Computed values

PBEsol run on hexagonal La₂PtAs₂ in P6₃/mmc, -3% biaxial strain in the (0001) plane finished: density of states within about 0.2 eV of the Fermi level = 0.345 states/eV per atom, energy relative to the unstrained cell = 24.61 meV/atom, mean in-plane stress, positive in tension = -5.359 GPa
r2SCAN run on trigonal Mn₁₂N₅ in P-31m finished: energy of formation = -0.4 eV/atom
r2SCAN run on Ca3Ag2Al7 in R-3m (remark: without LO-TO splitting) finished: top optical phonon = 363 cm-1
r²SCAN+rVV10 run on monoclinic Cs₃AcU₂Te₆ in C2/m finished: site moments (U) = 2.84 μB
HSEsol run on tetragonal Si₃CGe₂ in I-4m2, -3.6% uniaxial strain along [110] (remark: without LO-TO splitting) finished: top optical phonon = 625 cm-1
r²SCAN+U run on orthorhombic MnV₂O₅ in Cmcm, at 300 K finished: frequency below which heat is carried in 100 nm grains (50%) = 103 cm-1, frequency below which heat is carried in 100 nm grains (90%) = 280 cm-1
r²SCAN+rVV10 run on monoclinic KAuBr₂Cl₂ in C2/c finished: distance to the next valence band = 0.00 eV
r2SCAN run on Fe2P-type palladium silicide finished: shear modulus = 53 GPa, Young's modulus = 146 GPa
r²SCAN+rVV10 with HSE06 band edges run on disilicon dinitride oxide (010)/scandium aluminate (110) interface finished: valence offset (film less substrate) = 0.358 eV, conduction offset (film less substrate) = 0.473 eV
r²SCAN+rVV10 with HSE06 band edges run on orthorhombic Ba₂CaBi₂ in Cmc2₁, oxygen at the bismuth position (O_Bi), site 4a at 0 0.18 0.74 finished: zero phonon line (hole capture at charge 0) = 0.98 eV, relaxation energy (hole capture at charge 0) = 0.39 eV, mean phonon energy (hole capture at charge 0) = 22 meV, lower bound on the Huang Rhys factor (hole capture at charge 0) = 17.3, classical barrier to nonradiative capture (hole capture at charge 0) = 0.22 eV, emission peak if radiative (hole capture at charge 0) = 0.59 eV
r²SCAN+rVV10 run on rhombohedral ScZrSb₂ in R-3m finished: elastic constant (C11) = 142 GPa, elastic constant (C12) = 44.1 GPa, elastic constant (C13) = 68.8 GPa, elastic constant (C33) = 121 GPa, elastic constant (C44) = 69.6 GPa, elastic constant (C14) = 30.8 GPa
r2SCAN run on YFeAl5 in P4/mmm finished: Curie Weiss temperature = -401 K, magnon bandwidth = 404 meV
r²SCAN+rVV10 run on C12H22N2O2S2 in P-1 finished: mean electron mass = 8.20 m_e
r2SCAN run on MgZnTe2 in I-42d finished: mean static permittivity = 8.6, mean polar phonon = 30 meV, mean phonon = 18 meV
r²SCAN+rVV10 run on trigonal Cs₃Tl₂MgBr₉ in P-3m1 finished: mean Bader basin volume (Cs) = 41.0 Å³, mean Bader basin volume (Tl) = 22.6 Å³, mean Bader basin volume (Mg) = 6.0 Å³, mean Bader basin volume (Br) = 39.4 Å³
r²SCAN+U run on orthorhombic Sr₅Co₂F₁₆ in Ccce finished: gap slope with pressure = -4.1 meV/GPa, calculated gap slope with log volume = 0.25 eV, calculated least direct gap slope with log volume = 0.26 eV, log moment slope with log volume = 0.00, hydrostatic bulk modulus = 59.7 GPa
r²SCAN+rVV10 run on a-Te-As-Ge-In (10 at.% As, 9 at.% Ge and 8 at.% In, balance Te) (remark: a learned potential made the glass; this method failed its lab check; its conductivities tend to be low) finished: Allen-Feldman thermal conductivity (600 K) = 0.130 W/(m K)
HSE06 run on trigonal ordered Na₀.₅Li₀.₅BeP in P-3m1, (11-20) facet, 3.6 Å film finished: calculated band gap = 2.6 eV
r²SCAN+rVV10 run on Ba2TeS in P63/mmc, at 300 K finished: median free path (heat carriers) = 19 nm, median speed (heat carriers) = 1.7 km/s, median lifetime (heat carriers) = 11 ps
a learned potential, on slabs that it relaxed and DFT didn't run on alpha-gadolinium sesquisulfide finished: mean surface energy of the equilibrium shape, from slabs that a learned potential relaxed and DFT didn't = 0.96 J/m², share of the equilibrium shape on its main form of face, from slabs that a learned potential relaxed and DFT didn't = 32 %, flatness of the equilibrium shape, from slabs that a learned potential relaxed and DFT didn't = 1.07, elongation of the equilibrium shape, from slabs that a learned potential relaxed and DFT didn't = 1.05, sphericity of the equilibrium shape, from slabs that a learned potential relaxed and DFT didn't = 0.93
MACE-MPA-0+D3(BJ) (machine-learned potential) run on La2Te2S in R-3m, -1.5% biaxial strain in the (0001) plane finished: volume = 34 Å³/atom
HSE06 with spin–orbit coupling run on orthorhombic Sr₂CaAsN in Imma, negative charge carriers (e⁻) finished: Seebeck coefficient at 600 K (doping 1e+18 per cm³) = -407 μV/K, Seebeck coefficient at 600 K (doping 1e+19 per cm³) = -218 μV/K, Seebeck coefficient at 600 K (doping 1e+20 per cm³) = -82 μV/K
HSE06 run on Na2CeAs2 in P-3m1 finished: calculated least direct gap = 1.58 eV, calculated band gap with spin-orbit coupling = 1.09 eV
r²SCAN with spin–orbit coupling run on shortite Na₂Ca₂(CO₃)₃, hole carriers finished: Seebeck coefficient at 900 K (doping 1e+18 per cm³) = 776 μV/K, Seebeck coefficient at 900 K (doping 1e+19 per cm³) = 577 μV/K, Seebeck coefficient at 900 K (doping 1e+20 per cm³) = 379 μV/K, Seebeck coefficient at 900 K (doping 1e+21 per cm³) = 185 μV/K
r²SCAN+rVV10 run on tetragonal SrAtF in P4/nmm finished: nearest neighbours (Sr–F) = 2.50 Å, nearest neighbours (Sr–At) = 3.49 Å
r2SCAN run on Nd12Re5C15 in P-62m finished: shear modulus = 64.8 GPa, Young's modulus = 165 GPa, Poisson ratio = 0.27, density = 8.41 g/cm³, hydrostatic bulk modulus = 121 GPa, universal anisotropy index = 0.65
r²SCAN+SOC run on orthorhombic Ir₆Zn₃ZrAl₂ in Immm, +1.5% biaxial strain in the (100) plane finished: density of states within about 0.4 eV of the Fermi level = 0.240 states/eV per atom
SOGGA run on Cu2GeS3 in Imm2 finished: volume = 18 Å³/atom
r2SCAN run on orthorhombic Ca₃MgCu₃ in Cmcm finished: volume = 23 Å³/atom
r²SCAN with HSE06 band edges run on monoclinic YAM in P2₁/c, magnesium at the aluminum position (Mg_Al), site 4e at 0.35 0.68 0.89, in the growth that favours it most finished: formation energy with Fermi level in mid gap = 0.44 eV
r2SCAN run on rock-salt InSe in Fm-3m finished: lattice constant a = 5.861 Å
r2SCAN run on orthorhombic BaRh₂In₂ in Fddd finished: mean Bader charge (Ba) = 1.30 e, mean Bader charge (Rh) = -0.86 e, mean Bader charge (In) = 0.21 e